Calculated properties

Task: estimate the r2SCAN+rVV10 result for P1 Sb1 Sn1 Zn1 [Cc, #9].
Answer: occupied Sb 5s band centre relative to the VBM -9.37 eV, number of 5p electrons per antimony atom in filled states 3.8, occupied Sb 5p band centre relative to the VBM -2.65 eV, number of 3p electrons per phosphorus atom in filled states 4.1 and occupied P 3p band centre relative to the VBM -3.43 eV